Computed values

Calculations on NbNiRh₂ (P4/mmm) with r2SCAN yield a net magnetization of 0.2 μ_B/atom.

With r2SCAN+rVV10, we obtain for MgZn₂Cl₆ (C2/c) a net magnetization of 0.0 μ_B/atom.

With r2SCAN+rVV10, we obtain for UCl₃F (C2/m) a net magnetization of 0.4 μ_B/atom.

Calculations on CuCdF₄ (I4/mcm) with r2SCAN yield a net magnetization of 0.0 μ_B/atom.

Calculations on BiFeO3 (Pm) with LAK (remark: not the ground state) yield a net magnetization of 1.0 μ_B/atom. When BiFeO3 (perovskite) is measured, the saturation moment per atom is 0.01 μB (in a saturating field, 5 K, weak ferromagnetism of canted antiferromagnet, epitaxial film, SQUID magnetometry).

Calculations on rock-salt CoO (Fm-3m) with r2SCAN0 (remark: in its own antiferromagnetic order) yield a net magnetization of 0.0 μ_B/atom.

Calculations on Rb₃Bi₂NpSe₆ (C2/m) with r2SCAN+rVV10 yield a net magnetization of 0.0 μ_B/atom.

Calculations on MnGa3 (P42/mnm) with r2SCAN yield a net magnetization of 0.0 μ_B/atom.

Calculations on Ba₂CeRhO₆ (Fm-3m) with r2SCAN yield a net magnetization of 0.1 μ_B/atom.

Calculations on Mn₂CrGeS₆ (R3) (+1.5% uniaxial strain along [0001]) with PBEsol yield a net magnetization of 0.6 μ_B/atom.

With r2SCAN, we obtain for ordered PtIn₀.₅Ga₀.₅ (P-6m2) a net magnetization of 0.0 μ_B/atom.

With r2SCAN, we obtain for NpPu₄O₁₀ (I4/m) a net magnetization of 1.3 μ_B/atom.